Simulation summary

According to r²SCAN+U, MnRb2Br6 in Fm-3m has a volume of the conventional unit cell of 1149 Å³ and a number of formula units Z of 4.
At the PET-OMat-S (machine-learned potential) level, AgMn in R-3m (remark: not the ground state) shows a volume of the conventional unit cell (hexagonal axes, Z = 3) of 99.66 Å³ and a volume per atom of 16.61 Å³.
According to r2SCAN, PbRbTe2 in I4/mcm has a volume of the conventional unit cell (Z = 4) of 616.2 Å³.
According to CAM-B3LYP, BaSr3S4 in Cmmm has a volume of the conventional unit cell of 469.0 Å³, a number of atoms in the cell of 16 and a volume per atom of 29.31 Å³.